Task: estimate the DFT (PBEsol) result for Pb2Ga2O5 (Ima2).
Answer: unit cell volume 488.4 Å³ and number of formula units Z 4

Q: What does r2SCAN meta-GGA give for InGaSn (No. 107)?
A: The unit cell volume is 143.6 Å³ and the number of atoms in the cell is 6.

Q: What does DFT-LDA give for In2TeSe (No. 156)?
A: The unit cell volume is 243.6 Å³, the number of formula units Z is 2 and the volume per atom is 30.46 Å³.

Task: estimate the r2SCAN+D3(BJ) result for Mo5Sn (No. 65).
Answer: unit cell volume 193.1 Å³ and number of atoms in the cell 12

Task: estimate the r2SCAN meta-GGA result for Na3La2(BO3)3 (No. 38).
Answer: unit cell volume (34 atoms) 424.7 Å³

Task: estimate the DFT (PBEsol) result for KLiMgTe2 (No. 119).
Answer: unit cell volume 300.7 Å³ and number of atoms in the cell 10

Q: What does MACE-MPA-0 (machine-learned potential) give for BaNi2Ge (No. 166)?
A: The unit cell volume (hexagonal axes, 12 atoms) is 255.3 Å³ and the volume per atom is 21.28 Å³.

Q: What does BEEF-vdW give for RuSn (No. 194)?
A: The unit cell volume (Z = 2) is 81.34 Å³.

Task: estimate the HSE06+D3 result for As2SeSBr2 (Pm).
Answer: unit cell volume 160.5 Å³ and number of atoms in the cell 6

Q: What does r2SCAN+rVV10 give for Sr2Bi2Te5 (P-3m1)?
A: The unit cell volume is 323.6 Å³, the number of formula units Z is 1 and the volume per atom is 35.95 Å³.

Q: What does r2SCAN+U give for LuBiGa2Mo2O12 (No. 7)?
A: The unit cell volume (36 atoms) is 415.8 Å³ and the volume per atom is 11.55 Å³.

Task: estimate the DFT (PBEsol) result for KNaLiCu3P2 (No. 160).
Answer: unit cell volume (hexagonal axes, Z = 3) 436.6 Å³